First-principles data

formula  symmetry  functional  result
Na2S (sodium sulfide)  P63/mmc  r²SCAN  unit cell volume 120.6 Å³; number of atoms in the cell 6; volume per atom 20.10 Å³
Ta5WMo4  P4/mmm  MACE-MPA-0 (machine-learned potential)  unit cell volume 169.2 Å³; number of formula units Z 1; volume per atom 16.92 Å³
SrSn2Ge2  P-3m1  r²SCAN  unit cell volume (Z = 1) 140.6 Å³; volume per atom 28.12 Å³
Au7Pb  Fm-3m  EAM (force field)  unit cell volume (Z = 4) 590.5 Å³; volume per atom 18.45 Å³
LaRh2In3  P6/mmm  r2SCAN+SOC  unit cell volume (Z = 1) 129.8 Å³; volume per atom 21.64 Å³
VZn3  Fm-3m  r2SCAN+D3(BJ)-ATM  unit cell volume 222.8 Å³; number of atoms in the cell 16
GaAlP2  R3m  DFT-LDA  unit cell volume (hexagonal axes) 476.7 Å³; number of atoms in the cell 24
Mn3Fe2Co6Ge  Imm2  PET-OMat-S (machine-learned potential)  unit cell volume (Z = 2) 281.7 Å³